Computed values

r²SCAN+U predicts that Mn4SnO8 (space group #12) has a cell volume per atom of 12.2 Å^3/atom.
r²SCAN+rVV10 predicts that Ba2HfTiS6 (space group #14) has a bulk elastic modulus of 83 GPa.
r2SCAN meta-GGA gives Ba4HgIn (space group #123) a density of states at the Fermi level with spin-orbit coupling of 0.64 per eV per atom.
r²SCAN+rVV10 predicts that the (1 2 1) perovskite TmCoO3 surface (spin-unpolarized) has a surface formation energy of 2.16 J/m2.
DD-RSH-CAM gives interstitial hydrogen (H_i) in ordered Cd0.25Zn0.75Se (space group #115) a (1+/1-) CTL above the VBM of 2.03 eV and a (1+/1-) CTL below the CBM of 0.67 eV.
r²SCAN with HSE06 band edges predicts that an AuCu3 contact to AlGaSb2(001) (remark: this method failed its lab check) has a barrier height ΦBn of 0.46 eV and a barrier height ΦBp of 0.38 eV.
r2SCAN meta-GGA predicts that Y2NiPd (space group Pmc21) has a DOS at the Fermi level of 0.71 per eV per atom.
PET-MAD-S 1.6 (machine-learned potential) gives Po3Se (space group #229) a speed of sound (shear waves, polycrystal) of 0.975 km s⁻¹ and a θD from the mean sound velocity of 102.5 K.
Boltzmann equation in r²SCAN gives h-BN-type MgO (temperature: 300) a lattice thermal conductivity (κxx + κyy + κzz)/3 at 300 K (r2SCAN, BTE) of 81.66 W/(m K), a lattice thermal conductivity along the least conductive direction at 300 K (BTE, r2SCAN) of 58.48 W/(m K), a max-to-min anisotropy ratio of the phonon thermal conductivity at 300 K from r²SCAN BTE calculations of 2.19, an average phonon broadening relative to mode frequency at 300 K from the BTE with the r2SCAN functional of 0.70 % and an off-diagonal share of the lattice thermal conductivity at 300 K from r2SCAN Boltzmann transport of 0.00 %. In experiments on MgO (Fm-3m), the thermal conductivity is 36 W/(m K) (filler material).
revTPSS predicts that Cu2GaAlO4 (space group #164) (under biaxial strain of -0.8% in the (0001) plane) has a computed minimum direct band gap of 2.113 eV.
r²SCAN+rVV10 gives SmTbNBr3 (space group #12) a b-axis hole effective mass of 0.84 m_e.
r2SCAN meta-GGA gives PaCoAu (space group #63) a DOS at the Fermi level of 0.72 per eV per atom.